{"formula": "Al2Se3", "sg": "Imm2", "xc": "LDA", "cell volume V (10 atoms) [Å³]": 236.8}
{"formula": "Gd2BiI2", "sg": "P-3m1", "xc": "r²SCAN+rVV10", "unit-cell volume [Å³]": 180.0, "number of atoms in the cell": 5}
{"formula": "Li5Au4", "sg": "P-3m1", "xc": "LDA", "volume of the unit cell [Å³]": 124.0, "number of atoms in the cell": 9, "volume per atom [Å³]": 13.78}
{"formula": "vacancy-ordered double perovskite K2PdCl6", "sg": "Fm-3m", "xc": "r²SCAN+rVV10", "cell volume [Å³]": 889.6, "number of formula units Z": 4}
{"formula": "Mg3Y2Co2", "sg": "Cmmm", "xc": "PBEsol", "unit-cell volume (14 atoms) [Å³]": 293.7, "volume per atom [Å³]": 20.98}
{"formula": "HfTi2Fe3Al6", "sg": "Imm2", "xc": "r2SCAN", "unit cell volume (24 atoms) [Å³]": 330.1}
{"formula": "Cs3Ba2As2I", "sg": "C2/c", "xc": "PBE", "unit cell volume (Z = 4) [Å³]": 1797}
{"formula": "C5FeTe5", "sg": "C2/c", "xc": "r²SCAN+rVV10", "unit-cell volume (44 atoms) [Å³]": 1212}
{"formula": "Ti2GeO6", "sg": "P-31m", "xc": "rigid-ion Morse (force field)", "unit cell volume (Z = 1) [Å³]": 90.11}
{"formula": "Sr2RhTaO6", "sg": "I4/m", "xc": "r2SCAN", "unit-cell volume (Z = 2) [Å³]": 250.2}
{"formula": "Ta5Nb3", "sg": "P4/mmm", "xc": "r2SCAN", "unit-cell volume [Å³]": 144.3, "number of formula units Z": 1, "volume per atom [Å³]": 18.04}
{"formula": "Rb3Gd5O9", "sg": "P3m1", "xc": "r2SCAN", "unit cell volume [Å³]": 289.5, "number of atoms in the cell": 17}
{"formula": "Eu(PF6)F", "sg": "Cm", "xc": "r²SCAN+rVV10", "unit cell volume [Å³]": 234.7, "number of atoms in the cell": 18}
{"formula": "Mg2HgTe3", "sg": "Cc", "xc": "HSE06", "unit cell volume [Å³]": 822.2, "number of atoms in the cell": 24}
{"formula": "La2NiN3", "sg": "Immm", "xc": "r2SCAN", "volume of the conventional unit cell (12 atoms) [Å³]": 176.6}
{"formula": "corundum-type In2O3", "sg": "R-3c", "xc": "PET-OMat-S+D3(BJ) (machine-learned potential)", "unit cell volume (hexagonal axes, Z = 6) [Å³]": 391.2, "volume per atom [Å³]": 13.04}
{"formula": "GaAlP2", "sg": "R3m", "xc": "PBE", "unit-cell volume (hexagonal axes) [Å³]": 250.4, "number of formula units Z": 3}
{"formula": "La3B2N4", "sg": "Immm", "xc": "r2SCAN", "cell volume [Å³]": 256.5, "number of atoms in the cell": 18}
{"formula": "PtSCl2", "sg": "P-1", "xc": "rev-vdW-DF2", "remark": "doubtful: two programs disagree under rev-vdW-DF2", "volume of the conventional unit cell (Z = 2) [Å³]": 180.1, "volume per atom [Å³]": 22.52}
{"formula": "LiSrSb", "sg": "Pnma", "xc": "r2SCAN", "unit cell volume [Å³]": 330.6, "number of formula units Z": 4, "volume per atom [Å³]": 27.55}
{"formula": "CaY2HfSe6", "sg": "P2_1/c", "xc": "r2SCAN", "unit cell volume (40 atoms) [Å³]": 1161}
{"formula": "TaHf2VC2", "sg": "Cm", "xc": "PBE", "unit cell volume (Z = 2) [Å³]": 173.8}
{"formula": "Hf3GeO8", "sg": "Cmmm", "xc": "PBEsol", "unit cell volume [Å³]": 245.4, "number of formula units Z": 2, "volume per atom [Å³]": 10.23}
{"formula": "LuOBr", "sg": "P4/nmm", "xc": "r2SCAN", "volume of the unit cell (Z = 2) [Å³]": 121.9, "volume per atom [Å³]": 20.32}
{"formula": "ZnAl2SnAs4", "sg": "I-4", "xc": "r2SCAN", "cell volume (16 atoms) [Å³]": 384.3}
{"formula": "HgZnSiS4", "sg": "I-4", "xc": "PET-OMAD-S (machine-learned potential)", "unit cell volume (Z = 2) [Å³]": 308.0, "volume per atom [Å³]": 22.00}
{"formula": "UAuSn", "sg": "P6_3/mmc", "xc": "MACE-MPA-0 (machine-learned potential)", "volume of the conventional unit cell (6 atoms) [Å³]": 132.3}
{"formula": "ScCu2Ga3", "sg": "P6/mmm", "xc": "PBEsol", "unit cell volume (Z = 1) [Å³]": 90.76}
{"formula": "PrMnSi", "sg": "P4/nmm", "xc": "PBEsol", "unit-cell volume (Z = 2) [Å³]": 107.7}
{"formula": "PbI2", "sg": "Cmcm", "xc": "PBE", "conventional cell volume [Å³]": 1155, "number of atoms in the cell": 24}
{"formula": "Sn4S5Se3", "sg": "Cm", "xc": "PBE+D3(BJ)", "unit-cell volume [Å³]": 571.6, "number of formula units Z": 2}
{"formula": "ordered Hf0.5Ti0.5O2", "sg": "I4_1/amd", "xc": "r2SCAN", "volume of the conventional unit cell [Å³]": 289.4, "number of atoms in the cell": 24}